Calculated properties

1. Al$_{3}$ZnAg$_{12}$ in P4/mmm: r²SCAN colour CIELAB (L*) 90, colour CIELAB (a*) -5, colour CIELAB (b*) 12, colour CIELAB (C*) 13
2. Gd$_{5}$Si$_{3}$C in P6$_{3}$/mcm, 155Gd Mössbauer parameters: r²SCAN mean isomer shift against a source in SmPd3 0.36 mm/s
3. α-Eu$_{2}$GeS$_{4}$: r²SCAN formation energy -1.59 eV/atom
4. As$_{2}$OS$_{2}$ in P1, evaluated at temperature T = 300 K: r2SCAN+rVV10 lattice thermal conductivity (a) 1.8 W/(m K), lattice thermal conductivity (b) 1.1 W/(m K), lattice thermal conductivity (c) 2.0 W/(m K)
5. Sr6TiO8 in Fm-3m, Ti vacancy: r2SCAN with HSE06 band edges emission width at 300 K (electron capture at charge -3) 0.52 eV
6. MoO$_{2}$Cl$_{2}$·H$_{2}$O in Pmn2$_{1}$: r2SCAN+rVV10 elastic constant (C44) 10.0 GPa, elastic constant (C55) 13.9 GPa, elastic constant (C66) 16.3 GPa
7. C$_{10}$H$_{21}$ClN$_{2}$O in P2$_{1}$: r2SCAN+rVV10 mean Bader basin volume (C) 8.8 Å³, mean Bader basin volume (H) 5.8 Å³, mean Bader basin volume (O) 17.3 Å³, mean Bader basin volume (N) 10.9 Å³, mean Bader basin volume (Cl) 36.7 Å³
8. C10HgMn2O10 in P-1, at 1.5 GPa: rVV10 (remark: doubtful) electron effective mass 3.31 m_e
9. Mn(dca)2 (MnC4N6) in #136: HSE06 electronic permittivity 2.58, refractive index 1.61, birefringence 0.425, reflectance below the gap 0.054, electronic polarisability 15.0 Å³ per formula unit
10. Pb5(PO4)3Cl in P63/m: r²SCAN mean Bader charge (Pb) 1.51 e, mean Bader charge (P) 3.84 e, mean Bader charge (O) -1.53 e, mean Bader charge (Cl) -0.73 e
11. CoMnSrAs$_{2}$ in I$\bar{4}$m2: r²SCAN resistivity times mean free path along worst axis 229 ×10⁻¹⁶ Ω m²
12. UCuRa$_{2}$S$_{5}$ in Cmc2$_{1}$: r2SCAN+rVV10 sizes of spin moments (with spin-orbit coupling, U) 1.11 μB